{"formula": "La2YAl3", "sg": "Cmmm", "xc": "DFT-r2SCAN", "bare conduction-electron plasma energy E_p [eV]": 3.22, "minimum unscreened plasma energy over polarizations [eV]": 3.04, "lowest plasmon energy [eV]": 12.46, "plasmonic figure of merit −ε′/ε″ at 633 nm": 0.30, "opaque-surface solar absorptance α_sol [%]": 39, "luminous transmittance of a 10 nm thick film [%]": 19}
{"formula": "BaPd4Pt", "sg": "Cmmm", "xc": "DFT-r2SCAN", "bare conduction-electron plasma energy E_p [eV]": 4.41, "minimum unscreened plasma energy over polarizations [eV]": 3.59, "lowest plasmon energy [eV]": 7.22, "plasmonic figure of merit −ε′/ε″ at 633 nm": 0.32, "opaque-surface solar absorptance α_sol [%]": 39, "luminous transmittance of a 10 nm thick film [%]": 25}
{"formula": "V5CrGa2", "sg": "I4/mmm", "xc": "DFT-r2SCAN", "bare conduction-electron plasma energy E_p [eV]": 2.70, "minimum unscreened plasma energy over polarizations [eV]": 1.39, "lowest plasmon energy [eV]": 18.60, "opaque-surface solar absorptance α_sol [%]": 40, "luminous transmittance of a 10 nm thick film [%]": 14, "width of the hyperbolic frequency range [eV]": 0.01}
{"formula": "BaPtSb", "sg": "P-6m2", "xc": "r2SCAN+rVV10", "bare conduction-electron plasma energy E_p [eV]": 4.31, "minimum unscreened plasma energy over polarizations [eV]": 1.66, "lowest plasmon energy [eV]": 2.95, "interband absorption onset energy [eV]": 0.40, "extent of the optically clear region above the plasmon energy [eV]": 0.00, "plasmonic figure of merit −ε′/ε″ at 633 nm": 0.43}
{"formula": "ScIrAl", "sg": "P-62m", "xc": "DFT-r2SCAN", "bare conduction-electron plasma energy E_p [eV]": 3.58, "minimum unscreened plasma energy over polarizations [eV]": 2.72, "lowest plasmon energy [eV]": 16.05, "opaque-surface solar absorptance α_sol [%]": 41, "luminous transmittance of a 10 nm thick film [%]": 24, "width of the hyperbolic frequency range [eV]": 0.00}
{"formula": "Zn7Ga5", "sg": "C2/m", "xc": "DFT-r2SCAN", "bare conduction-electron plasma energy E_p [eV]": 8.14, "minimum unscreened plasma energy over polarizations [eV]": 6.27, "lowest plasmon energy [eV]": 13.13, "plasmonic figure of merit −ε′/ε″ at 633 nm": 1.2, "opaque-surface solar absorptance α_sol [%]": 14, "luminous transmittance of a 10 nm thick film [%]": 8}
{"formula": "AgIn4Ga", "sg": "I4/mcm", "xc": "DFT-r2SCAN", "bare conduction-electron plasma energy E_p [eV]": 6.37, "minimum unscreened plasma energy over polarizations [eV]": 6.11, "lowest plasmon energy [eV]": 11.30, "plasmonic figure of merit −ε′/ε″ at 633 nm": 1.5, "opaque-surface solar absorptance α_sol [%]": 15, "luminous transmittance of a 10 nm thick film [%]": 13}
{"formula": "Ba2Au4GeSb3", "sg": "P-4m2", "xc": "r2SCAN+rVV10", "bare conduction-electron plasma energy E_p [eV]": 3.61, "minimum unscreened plasma energy over polarizations [eV]": 2.62, "lowest plasmon energy [eV]": 11.52, "opaque-surface solar absorptance α_sol [%]": 45, "luminous transmittance of a 10 nm thick film [%]": 28, "width of the hyperbolic frequency range [eV]": 0.00}
{"formula": "BaCa2LaPd", "sg": "P4/mmm", "xc": "DFT-r2SCAN", "bare conduction-electron plasma energy E_p [eV]": 2.39, "minimum unscreened plasma energy over polarizations [eV]": 2.17, "lowest plasmon energy [eV]": 9.47, "plasmonic figure of merit −ε′/ε″ at 633 nm": 0.31, "opaque-surface solar absorptance α_sol [%]": 43, "luminous transmittance of a 10 nm thick film [%]": 40}
{"formula": "WMnRu2", "sg": "Fm-3m", "xc": "DFT-r2SCAN", "bare conduction-electron plasma energy E_p [eV]": 3.66, "lowest plasmon energy [eV]": 10.15, "opaque-surface solar absorptance α_sol [%]": 41, "luminous transmittance of a 10 nm thick film [%]": 9, "average imaginary part of the interband relative permittivity (800–2500 nm)": 29}
{"formula": "NiCu5Al2", "sg": "P4/mmm", "xc": "DFT-r2SCAN", "bare conduction-electron plasma energy E_p [eV]": 7.23, "minimum unscreened plasma energy over polarizations [eV]": 6.82, "lowest plasmon energy [eV]": 17.48, "plasmonic figure of merit −ε′/ε″ at 633 nm": 1.3, "opaque-surface solar absorptance α_sol [%]": 27, "luminous transmittance of a 10 nm thick film [%]": 41}
{"formula": "TiTa2C2", "sg": "C2/c", "xc": "DFT-r2SCAN", "bare conduction-electron plasma energy E_p [eV]": 3.77, "minimum unscreened plasma energy over polarizations [eV]": 2.95, "lowest plasmon energy [eV]": 22.97, "opaque-surface solar absorptance α_sol [%]": 46, "luminous transmittance of a 10 nm thick film [%]": 24, "width of the hyperbolic frequency range [eV]": 0.00}
{"formula": "YScPt4In2", "sg": "P-6m2", "xc": "DFT-r2SCAN", "bare conduction-electron plasma energy E_p [eV]": 4.56, "minimum unscreened plasma energy over polarizations [eV]": 3.85, "lowest plasmon energy [eV]": 11.97, "plasmonic figure of merit −ε′/ε″ at 633 nm": 0.09, "opaque-surface solar absorptance α_sol [%]": 42, "luminous transmittance of a 10 nm thick film [%]": 34}
{"formula": "La4Al", "sg": "I4/m", "xc": "DFT-r2SCAN", "bare conduction-electron plasma energy E_p [eV]": 3.62, "minimum unscreened plasma energy over polarizations [eV]": 3.27, "lowest plasmon energy [eV]": 10.39, "plasmonic figure of merit −ε′/ε″ at 633 nm": 0.56, "opaque-surface solar absorptance α_sol [%]": 29, "luminous transmittance of a 10 nm thick film [%]": 17}
{"formula": "Zr3Ta2Ga3", "sg": "P63/mcm", "xc": "DFT-r2SCAN", "bare conduction-electron plasma energy E_p [eV]": 2.60, "minimum unscreened plasma energy over polarizations [eV]": 2.29, "lowest plasmon energy [eV]": 17.61, "opaque-surface solar absorptance α_sol [%]": 46, "luminous transmittance of a 10 nm thick film [%]": 20, "width of the hyperbolic frequency range [eV]": 0.00}
{"formula": "Zr5Mn4Ni", "sg": "P4/mmm", "xc": "DFT-r2SCAN", "bare conduction-electron plasma energy E_p [eV]": 3.24, "minimum unscreened plasma energy over polarizations [eV]": 1.72, "lowest plasmon energy [eV]": 15.41, "plasmonic figure of merit −ε′/ε″ at 633 nm": 0.22, "opaque-surface solar absorptance α_sol [%]": 39, "luminous transmittance of a 10 nm thick film [%]": 22}
{"formula": "Mg2Ni3Zn", "sg": "P6_3/mmc", "xc": "DFT-r2SCAN", "bare conduction-electron plasma energy E_p [eV]": 4.22, "minimum unscreened plasma energy over polarizations [eV]": 3.70, "plasmonic figure of merit −ε′/ε″ at 633 nm": 0.66, "opaque-surface solar absorptance α_sol [%]": 35, "luminous transmittance of a 10 nm thick film [%]": 32, "average imaginary part of the interband relative permittivity (800–2500 nm)": 40}
{"formula": "Sr2AuGaP", "sg": "P21/m", "xc": "r2SCAN+rVV10", "bare conduction-electron plasma energy E_p [eV]": 2.63, "minimum unscreened plasma energy over polarizations [eV]": 1.24, "lowest plasmon energy [eV]": 11.00, "opaque-surface solar absorptance α_sol [%]": 59, "luminous transmittance of a 10 nm thick film [%]": 46, "width of the hyperbolic frequency range [eV]": 0.40}
{"formula": "La4Ir2In5", "sg": "P2/m", "xc": "DFT-r2SCAN", "bare conduction-electron plasma energy E_p [eV]": 3.51, "minimum unscreened plasma energy over polarizations [eV]": 3.05, "lowest plasmon energy [eV]": 12.17, "plasmonic figure of merit −ε′/ε″ at 633 nm": 0.29, "opaque-surface solar absorptance α_sol [%]": 39, "luminous transmittance of a 10 nm thick film [%]": 28}
{"formula": "Mg3Co2P2", "sg": "Cmcm", "xc": "DFT-r2SCAN", "bare conduction-electron plasma energy E_p [eV]": 4.08, "minimum unscreened plasma energy over polarizations [eV]": 1.86, "lowest plasmon energy [eV]": 18.17, "opaque-surface solar absorptance α_sol [%]": 47, "luminous transmittance of a 10 nm thick film [%]": 37, "width of the hyperbolic frequency range [eV]": 0.55}
{"formula": "Ba2BiTeO6", "sg": "Fm-3m", "xc": "DFT-r2SCAN", "bare conduction-electron plasma energy E_p [eV]": 3.21, "lowest plasmon energy [eV]": 1.30, "interband absorption onset energy [eV]": 2.07, "extent of the optically clear region above the plasmon energy [eV]": 0.76, "opaque-surface solar absorptance α_sol [%]": 68, "luminous transmittance of a 10 nm thick film [%]": 71}
{"formula": "SrRh4As12", "sg": "Im-3", "xc": "DFT-r2SCAN", "bare conduction-electron plasma energy E_p [eV]": 2.13, "lowest plasmon energy [eV]": 18.32, "opaque-surface solar absorptance α_sol [%]": 55, "luminous transmittance of a 10 nm thick film [%]": 21, "average imaginary part of the interband relative permittivity (800–2500 nm)": 13}
{"formula": "Nb5Mo4Ir", "sg": "P4/mmm", "xc": "DFT-r2SCAN", "bare conduction-electron plasma energy E_p [eV]": 4.97, "minimum unscreened plasma energy over polarizations [eV]": 4.18, "lowest plasmon energy [eV]": 11.21, "plasmonic figure of merit −ε′/ε″ at 633 nm": 0.31, "opaque-surface solar absorptance α_sol [%]": 33, "luminous transmittance of a 10 nm thick film [%]": 17}
{"formula": "Ag4SbTe4", "sg": "C2/m", "xc": "r2SCAN+rVV10", "bare conduction-electron plasma energy E_p [eV]": 2.65, "minimum unscreened plasma energy over polarizations [eV]": 1.20, "lowest plasmon energy [eV]": 14.25, "opaque-surface solar absorptance α_sol [%]": 51, "luminous transmittance of a 10 nm thick film [%]": 20, "width of the hyperbolic frequency range [eV]": 0.37}
{"formula": "Sc4SnN3", "sg": "P6_3/mmc", "xc": "DFT-r2SCAN", "bare conduction-electron plasma energy E_p [eV]": 3.39, "minimum unscreened plasma energy over polarizations [eV]": 1.59, "lowest plasmon energy [eV]": 13.29, "plasmonic figure of merit −ε′/ε″ at 633 nm": 0.33, "opaque-surface solar absorptance α_sol [%]": 49, "luminous transmittance of a 10 nm thick film [%]": 48}
{"formula": "Mg4Pt2AgAu", "sg": "R-3m", "xc": "DFT-r2SCAN", "bare conduction-electron plasma energy E_p [eV]": 7.26, "minimum unscreened plasma energy over polarizations [eV]": 7.17, "lowest plasmon energy [eV]": 14.33, "plasmonic figure of merit −ε′/ε″ at 633 nm": 1.0, "opaque-surface solar absorptance α_sol [%]": 20, "luminous transmittance of a 10 nm thick film [%]": 27}
{"formula": "HfFePdAl", "sg": "F-43m", "xc": "DFT-r2SCAN", "bare conduction-electron plasma energy E_p [eV]": 3.38, "lowest plasmon energy [eV]": 16.16, "opaque-surface solar absorptance α_sol [%]": 47, "luminous transmittance of a 10 nm thick film [%]": 29, "average imaginary part of the interband relative permittivity (800–2500 nm)": 35}
{"formula": "ordered Ba0.8Ca0.2Zn", "sg": "P4/mmm", "xc": "DFT-r2SCAN", "bare conduction-electron plasma energy E_p [eV]": 4.10, "minimum unscreened plasma energy over polarizations [eV]": 3.28, "lowest plasmon energy [eV]": 8.69, "plasmonic figure of merit −ε′/ε″ at 633 nm": 0.42, "opaque-surface solar absorptance α_sol [%]": 34, "luminous transmittance of a 10 nm thick film [%]": 37}
{"formula": "YHf", "sg": "P-6m2", "xc": "DFT-r2SCAN", "bare conduction-electron plasma energy E_p [eV]": 3.45, "minimum unscreened plasma energy over polarizations [eV]": 3.39, "lowest plasmon energy [eV]": 7.80, "opaque-surface solar absorptance α_sol [%]": 44, "luminous transmittance of a 10 nm thick film [%]": 19, "width of the hyperbolic frequency range [eV]": 0.00}
{"formula": "Sr2IrPtAl4", "sg": "Amm2", "xc": "DFT-r2SCAN", "bare conduction-electron plasma energy E_p [eV]": 4.04, "minimum unscreened plasma energy over polarizations [eV]": 2.70, "lowest plasmon energy [eV]": 13.78, "plasmonic figure of merit −ε′/ε″ at 633 nm": 0.68, "opaque-surface solar absorptance α_sol [%]": 43, "luminous transmittance of a 10 nm thick film [%]": 46}
{"formula": "LaNiPdSnSb", "sg": "P4/nmm", "xc": "DFT-r2SCAN", "bare conduction-electron plasma energy E_p [eV]": 4.40, "minimum unscreened plasma energy over polarizations [eV]": 3.90, "lowest plasmon energy [eV]": 13.22, "plasmonic figure of merit −ε′/ε″ at 633 nm": 0.14, "opaque-surface solar absorptance α_sol [%]": 46, "luminous transmittance of a 10 nm thick film [%]": 36}
{"formula": "YScIn", "sg": "I4mm", "xc": "DFT-r2SCAN", "bare conduction-electron plasma energy E_p [eV]": 3.00, "minimum unscreened plasma energy over polarizations [eV]": 0.97, "lowest plasmon energy [eV]": 12.63, "opaque-surface solar absorptance α_sol [%]": 46, "luminous transmittance of a 10 nm thick film [%]": 29, "width of the hyperbolic frequency range [eV]": 0.11}